DFT results

compound & symmetry & system & method & remark & result \\
\hline
Na2TiO3 & No. 15 & - & r2SCAN & - & electric field gradient Vzz at Na 1.02 ×10²¹ V/m²; asymmetry parameter of the electric field gradient at Na 0.83; absolute value of the nuclear quadrupole coupling constant of sodium 2.58 MHz; highest ν_NQR(Na) 1.43 MHz; electric field gradient Vzz at Ti 3.00 ×10²¹ V/m²; asymmetry parameter of the electric field gradient at Ti 0.06 \\
CaBi6V4O20 & No. 2 & bismuth on the calcium site (Bi_{Ca}) & r2SCAN with HSE06 band edges & further charges may be stable & no-phonon line energy for hole trapping by the defect in charge state 0 3.02 eV; relaxation energy E_rel (hole capture, initial charge 0) 1.01 eV; average phonon energy for hole capture in charge state 0 65 meV; classical barrier for nonradiative hole capture in charge state 0 1.01 eV; vertical emission energy for radiative hole capture by the 0 state 2.01 eV; emission linewidth at 300 K for hole capture by the 0 charge state 0.65 eV \\
AcGa(PO4)2 & No. 147 & - & r2SCAN with spin–orbit coupling & - & valence-band spin splitting 0.00 meV; valence-band spin-splitting constant 0.00 eV Å; spin-orbit-induced spin splitting in the conduction band 0.00 meV; spin-splitting parameter α of the conduction band 0.00 eV Å \\
Ga3AlN2P2 & No. 6 & - & PBEsol & doubtful: the gap is so narrow that the bands may be crossed or inverted & computed band gap Eg 0.08 eV \\
ScSbSe3 & - & isolated sheet & LDA & - & lowest optical-branch frequency at the BZ center (negative for an imaginary mode) 60.76 1/cm \\
CaPb2UO6 & No. 14 & - & HSE06 & - & computed band gap Eg 3.29 eV \\
CaNiAsH2 & No. 194 & - & r2SCAN & - & shortest Ni–H bond length 1.55 Å; shortest Ni–As bond length 2.36 Å; shortest Ca–H bond length 2.41 Å \\
RuGa3 & No. 136 & carbon substitutional on gallium (CGa), 4c site at fractional coordinates (0, 0.5, 0), growth optimized for forming this defect & r2SCAN with HSE06 band edges & further charges may be stable & formation energy (charge +1, Fermi level at VBM) 2.65 eV; formation energy (charge 0, Fermi level at VBM) 3.45 eV \\
MgCdZn2Te4 & No. 121 & carriers: both & HSE06 with spin-orbit coupling where it matters, averaged at 300 K, over all directions & - & HSE06 mean hole effective mass mh* 0.59 m₀ \\
Al7PAs5Sb & No. 160 & - & PBEsol & - & bulk modulus B 70 GPa \\
BaGa4O7 & No. 31 & gallium interstitial (Ga_{i}) & r2SCAN with HSE06 band edges & further charges may be stable & triple donor level (3+/2+) above Ev 2.28 eV; triple donor level (3+/2+) below Ec 2.30 eV; double donor level (2+/1+) above Ev 2.85 eV; double donor level (2+/1+) below Ec 1.73 eV; donor level (1+/0) above Ev 4.55 eV; donor level (1+/0) below Ec 0.03 eV \\
CaNi2AlIn & No. 119 & - & r2SCAN & - & density of states within about 0.2 eV of the Fermi energy 0.571 states/eV per atom \\
Ca4La & R-3m & - & r2SCAN & metallic, and in good metals electrons carry most of the heat & bulk modulus divided by modulus of rigidity 1.77; longitudinal wave speed cL 3.79 km s⁻¹; sound velocity vT (shear mode) 2.15 km s⁻¹; mean sound speed 2.39 km s⁻¹; characteristic Debye temperature Θ 204 K; κph,min 0.37 W/mK \\
ErO(OH) & P21/m & - & r2SCAN & - & cv at 298 K 0.351 J g⁻¹ K⁻¹ \\
V5Ir & Cmmm & - & r2SCAN & - & CIE L* 81; a* coordinate in CIELAB color space 4; yellowness (b*) 3; CIELAB chroma 5 \\
Sc3Pd2Al3 & No. 189 & - & r2SCAN & - & ρλ product along the least favorable axis 26.1 ×10⁻¹⁶ Ω m² \\